DFT results

Within r²SCAN, Cu3Ga2ScO6 (C2/m, No. 12) is found to have a highest zone-centre vibration of the computed cell of 714.7 cm⁻¹ and an energy of mixing from ScCuO2 and GaCuO2 in the R-3m structure of 26.83 meV/atom.